Simulation summary

r2SCAN+rVV10 predicts that BiCrBPTe6 (P1) has a cell volume (10 atoms) of 304.2 Å³.

DFT (LDA) gives ScInO2ClBr (Pmm2) a volume of the unit cell of 113.4 Å³ and a number of atoms in the cell of 6.

SevenNet-l3i5 (machine-learned potential) gives sodium lithium tantalum oxide (NaLi2TaO4) (C2/m) a unit cell volume of 180.8 Å³ and a number of formula units Z of 2.

r2SCAN+SOC gives copper bismuth sulfide (Cu3BiS4) (I-42m) a unit cell volume (16 atoms) of 323.2 Å³.

DFT-HSE06 gives Mg2La2Sb2O (I4/mmm) a unit cell volume (Z = 2) of 325.3 Å³.

DFT-r2SCAN predicts that ordered ScMnSi0.25Ge0.75 (Pm) (remark: not the ground state) has a conventional cell volume of 208.9 Å³, a number of atoms in the cell of 12 and a volume per atom of 17.41 Å³.

DFT-HSE06 predicts that intermetallic Pd4Ag2Au (Immm) has a unit cell volume of 224.3 Å³, a number of atoms in the cell of 14 and a volume per atom of 16.02 Å³.

rVV10 gives WV3S6Te2 (P3m1) a volume of the unit cell of 240.5 Å³, a number of formula units Z of 1 and a volume per atom of 20.04 Å³.

DFT-PBE predicts that lead palladium fluoride (PbPdF4) (I4/mcm) has a cell volume (24 atoms) of 392.6 Å³.

MEAM (force field) predicts that intermetallic VCo5 (Cmmm) has a volume of the conventional unit cell of 133.5 Å³, a number of formula units Z of 2 and a volume per atom of 11.12 Å³.

r2SCANh predicts that Sr11Sb4Te5 (Cc) has a volume of the unit cell (Z = 4) of 2957 Å³.

DFT-PBEsol predicts that W3Ge2Si4 (C2/m) has a conventional cell volume of 249.7 Å³ and a number of atoms in the cell of 18.

DFT-r2SCAN gives intermetallic Li2MnSn (F-43m) a cell volume (Z = 4) of 281.1 Å³ and a volume per atom of 17.57 Å³.

DFT-r2SCAN gives La2PtAg3 (Pmm2) a conventional cell volume of 145.7 Å³ and a number of atoms in the cell of 6.

r2SCAN+rVV10 predicts that chromium ruthenium sulfide (Cr2RuS5) (C2/c) has a volume of the unit cell (Z = 20) of 2578 Å³.

r2SCAN+rVV10 predicts that PbHg4SeTe4 (Imm2) has a unit cell volume (Z = 2) of 713.8 Å³.

DFT-r2SCAN predicts that intermetallic Pd4Cu (Fmmm) has a conventional cell volume of 285.2 Å³ and a number of atoms in the cell of 20.

DFT-r2SCAN predicts that calcium lanthanum titanium nitride (Ca2LaTi3N6) (Pmmn) has a unit-cell volume of 322.6 Å³, a number of atoms in the cell of 24 and a volume per atom of 13.44 Å³.

DFT-r2SCAN gives CaAc3H11 (R3m) a cell volume (hexagonal axes) of 588.6 Å³ and a number of atoms in the cell of 45.

DFT-PBEsol predicts that intermetallic Fe5Al3 (Cmmm) has a volume of the conventional unit cell (16 atoms) of 178.1 Å³.

r2SCAN+rVV10 gives bismuth scandium vanadium oxide (BiScV2O8) (I-4m2) a unit cell volume (Z = 2) of 309.6 Å³.

DFT-PBEsol predicts that intermetallic Fe2SnPb (Imm2) has a volume of the unit cell of 435.0 Å³ and a number of formula units Z of 6.

DFT-PBEsol gives intermetallic IrRe3 (Pm-3m) a cell volume (Z = 1) of 57.48 Å³ and a volume per atom of 14.37 Å³.

r2SCAN+rVV10 predicts that rubidium lead copper bromide (Rb2PbCuBr6) (C2/c) has a unit-cell volume (Z = 4) of 1353 Å³.